DFT results

We ran r²SCAN on Ti₅Ta₄W₂ [P1̄] and found that its total magnetic moment per atom is 0.00 μB/atom.
We ran evGW0@r²SCAN on Al₂Se₅ [I4/m] (-2% [100] uniaxial strain) and found that its calculated VBM–CBM gap is 2.67 eV.
When TiW₇Si₁₃N₂₈ [R3] is calculated with r²SCAN, the calculated VBM–CBM gap is 1.72 eV.
We ran r²SCAN+U on rhombohedral lanthanum chromium oxide and found that its 2p orbital population per O atom (occupied states) is 4.9 and its centroid of the occupied O 2p PDOS (E_VBM = 0) is -3.21 eV.
We ran HSE06 on BaAgAl [P4/nmm] (remark: without LO-TO splitting) and found that its ω_max(Γ) is 208 cm⁻¹.
When BiSn₄Te₂Se [P2/m] is calculated with r²SCAN+rVV10, the elastic constant C11 is 76.2 GPa, the elastic constant C12 is 34.2 GPa, the elastic constant C13 is 39.1 GPa, the elastic constant C22 is 78.3 GPa, the elastic constant C23 is 44.6 GPa and the elastic constant C33 is 69.9 GPa.
We ran r²SCAN on NaTl₂BiF₆ [P2₁/c] and found that its calculated minimum direct energy gap is 4.44 eV and its calculated band gap with SOC is 4.09 eV.
We ran r²SCAN+U on ZnNiF₄ [Cmmm] and found that its √⟨u_a²⟩ of Zn at 298 K is 0.078 angstrom, its rms displacement of Zn along the b axis at 298 K is 0.093 angstrom, its rms thermal displacement of Zn atoms parallel to c at 298 K is 0.074 angstrom, its √⟨u_a²⟩ of Ni at 298 K is 0.079 angstrom, its rms displacement of Ni along the b axis at 298 K is 0.076 angstrom and its rms thermal displacement of Ni atoms parallel to c at 298 K is 0.070 angstrom.